DFT results

Q: What does r2SCAN meta-GGA give for Y3ZrIr4 (space group P4/mmm)?
A: The unit cell volume is 156.0 Å³, the number of formula units Z is 1 and the volume per atom is 19.49 Å³.

Q: What does DFT (PBEsol) give for Fe2Co3 (space group R-3m)?
A: The unit cell volume (hexagonal axes, 15 atoms) is 162.4 Å³.

Task: estimate the PBE+D3(BJ) result for WVS4 (space group P-3m1).
Answer: unit cell volume (12 atoms) 203.1 Å³

Task: estimate the r2SCAN meta-GGA result for Cu6P2S (space group I4/mmm).
Answer: unit cell volume 247.5 Å³ and number of atoms in the cell 18

Task: estimate the r2SCAN meta-GGA result for ScZr2O3 (space group P-62m).
Answer: unit cell volume 76.50 Å³, number of atoms in the cell 6 and volume per atom 12.75 Å³

Q: What does r²SCAN+rVV10 give for CaCuSb (space group P63/mmc)?
A: The unit cell volume (6 atoms) is 137.9 Å³.

Task: estimate the rVV10 result for LaYH2I4 (space group C2/m).
Answer: unit cell volume 912.8 Å³, number of formula units Z 4 and volume per atom 28.53 Å³

Q: What does r2SCAN meta-GGA give for Ti2PSb (space group P63/mmc)?
A: The unit cell volume is 144.1 Å³ and the number of formula units Z is 2.

Task: estimate the r2SCAN meta-GGA result for Au2CuInSn4 (space group P2/m).
Answer: unit cell volume (8 atoms) 188.6 Å³

Task: estimate the DFT (PBEsol) result for InAlN2 (space group Pmc21).
Answer: unit cell volume 101.8 Å³ and number of formula units Z 2

Q: What does DFT (PBE) give for Ni5Hg4Ga (space group P4/m)?
A: The unit cell volume (Z = 1) is 151.6 Å³.

Q: What does r2SCAN meta-GGA give for FePd (space group P-3m1)?
A: The unit cell volume is 164.5 Å³, the number of formula units Z is 6 and the volume per atom is 13.71 Å³.